Within LAK, LuAg2 in I4/mmm is found to have a unit cell volume of 129.8 Å³ and a number of atoms in the cell of 6.

IrRuO₄ in Cmmm, No. 65 was studied in LAK, where its unit-cell volume equals 131.1 Å³ and its number of formula units Z equals 2.

Within MACE-MPA-0 (machine-learned potential), hafnium titanate in I-4m2, No. 119 is found to have a volume of the conventional unit cell (12 atoms) of 156.2 Å³.

Within GGA-PBEsol, gallium antimonate in P2₁/c, No. 14 is found to have a volume of the conventional unit cell of 131.2 Å³ and a number of formula units Z of 2.

Within DFT-LDA, Cu3SbS4 in P-43m is found to have a volume of the unit cell (8 atoms) of 147.6 Å³ and a volume per atom of 18.45 Å³.

Within rVV10, fluorobenzoic acid in P2₁, No. 4 is found to have a cell volume of 288.5 Å³ and a number of formula units Z of 2.

Within GGA-PBEsol, TiTa2Nb4 in C2/m is found to have a cell volume V of 243.2 Å³ and a number of formula units Z of 2.

Within r²SCAN, RbKNaSb in P-6m2, No. 187 is found to have a volume of the unit cell (Z = 2) of 317.2 Å³.